{"formula": "trigonal Ga3AlAs4", "sg": "P3m1", "xc": "SevenNet-0+D3(BJ) (machine-learned potential)", "unit cell volume [Å³]": 183.2, "number of atoms in the cell": 8, "volume per atom [Å³]": 22.90}